{"compound": "PdMg₈", "space_group": "I4/mmm", "method": "PBE", "volume of the unit cell (18 atoms) [Å³]": 376.9}
{"compound": "Pt₄U₂Cs", "space_group": "Immm", "method": "r2SCAN", "volume of the conventional unit cell (Z = 2) [Å³]": 341.2}
{"compound": "ErAsSe", "space_group": "Pnma", "method": "r2SCAN", "unit-cell volume (Z = 4) [Å³]": 260.8}
{"compound": "AuRbC₂N₂", "space_group": "R3̄", "method": "PET-OMat-S (machine-learned potential)", "unit-cell volume (hexagonal axes, 54 atoms) [Å³]": 1488, "volume per atom [Å³]": 27.55}
{"compound": "Ba₂SiO₄", "space_group": "Pnma", "method": "r2SCAN", "unit-cell volume (28 atoms) [Å³]": 523.6}
{"compound": "Fe3PtB4", "space_group": "Imm2", "method": "PET-OMat-S (machine-learned potential)", "unit cell volume (Z = 2) [Å³]": 140.0}
{"compound": "CaRbCsH₄", "space_group": "I4mm", "method": "PBEsol+D3(BJ)", "cell volume [Å³]": 283.7, "number of formula units Z": 2}
{"compound": "In₃AlSc₂N₆", "space_group": "P2/m", "method": "r2SCAN", "unit cell volume (Z = 1) [Å³]": 138.9, "volume per atom [Å³]": 11.57}
{"compound": "TaInO₄", "space_group": "Pnc2", "method": "r2SCAN", "cell volume V (Z = 2) [Å³]": 145.2, "volume per atom [Å³]": 12.10}
{"compound": "MnSb₂", "space_group": "I4/mcm", "method": "HISS", "cell volume [Å³]": 280.2, "number of atoms in the cell": 12, "volume per atom [Å³]": 23.35}
{"compound": "Co₂Cu₂Ag", "space_group": "R3m", "method": "EAM (force field)", "unit cell volume (hexagonal axes) [Å³]": 192.9, "number of atoms in the cell": 15}
{"compound": "Ca₄Ba₃Cs", "space_group": "P4/mmm", "method": "r2SCAN", "unit cell volume [Å³]": 474.5, "number of formula units Z": 1}
{"compound": "ordered ZnSe₀.₄Te₀.₆", "space_group": "I4̄m2", "method": "PET-OMAD-S (machine-learned potential)", "volume of the unit cell [Å³]": 513.8, "number of atoms in the cell": 20}
{"compound": "Li3Cu2O4", "space_group": "C2/m", "method": "r2SCAN", "conventional cell volume [Å³]": 174.1, "number of formula units Z": 2}
{"compound": "SnP₄", "space_group": "P2₁/c", "method": "r2SCAN", "unit cell volume [Å³]": 223.6, "number of formula units Z": 2}
{"compound": "Ta3Mo5", "space_group": "Imm2", "method": "r2SCAN", "cell volume (Z = 2) [Å³]": 262.3}
{"compound": "Al₄PtGe", "space_group": "P4/mmm", "method": "PET-OMat-S (machine-learned potential)", "unit cell volume (6 atoms) [Å³]": 109.4}
{"compound": "PdCoSr", "space_group": "Imma", "method": "r2SCAN", "unit cell volume [Å³]": 231.5, "number of atoms in the cell": 12, "volume per atom [Å³]": 19.29}
{"compound": "WSeTe", "space_group": "P6₃mc", "method": "PBE+D3(BJ)", "unit cell volume (6 atoms) [Å³]": 131.5, "volume per atom [Å³]": 21.92}
{"compound": "PaK₂F₇", "space_group": "C2/c", "method": "r2SCAN", "unit cell volume [Å³]": 610.4, "number of atoms in the cell": 40}
{"compound": "Rh₂MgCaB₂", "space_group": "P3̄m1", "method": "r2SCAN", "cell volume (Z = 1) [Å³]": 91.92}
{"compound": "CuNi", "space_group": "I4₁/amd", "method": "PBEsol", "cell volume [Å³]": 86.20, "number of formula units Z": 4}
{"compound": "CrRuCN", "space_group": "P6₃mc", "method": "AM05", "volume of the unit cell (8 atoms) [Å³]": 70.88, "volume per atom [Å³]": 8.861}
{"compound": "beta-GeTe", "method": "r2SCAN", "cell volume V [Å³]": 211.8, "number of atoms in the cell": 8}
{"compound": "Ru₂VY", "space_group": "P4/mmm", "method": "r2SCAN", "volume of the conventional unit cell (4 atoms) [Å³]": 65.40}
{"compound": "ordered Ge₂.₅Si₀.₅C₂", "space_group": "R3m", "method": "r2SCAN+rVV10", "cell volume V (hexagonal axes, 30 atoms) [Å³]": 409.7}
{"compound": "Al₃IrMo", "space_group": "P6̄2m", "method": "r2SCAN", "volume of the unit cell [Å³]": 224.1, "number of formula units Z": 3}
{"compound": "ZnMgLiF₆", "space_group": "P4₂nm", "method": "r2SCAN", "conventional cell volume [Å³]": 191.9, "number of atoms in the cell": 18}
{"compound": "TiZrHf₂O₈", "space_group": "P1", "method": "PET-OMat-S (machine-learned potential)", "cell volume [Å³]": 137.8, "number of formula units Z": 1, "volume per atom [Å³]": 11.49}
{"compound": "Ti5NbC3N3", "space_group": "P3m1", "method": "HSE06", "unit cell volume [Å³]": 118.0, "number of formula units Z": 1}
{"compound": "In₆Co", "space_group": "P4/mmm", "method": "PBEsol", "unit cell volume (Z = 1) [Å³]": 158.3}
{"compound": "W₂Nb", "space_group": "P3̄m1", "method": "r2SCAN", "unit cell volume (Z = 1) [Å³]": 49.49, "volume per atom [Å³]": 16.50}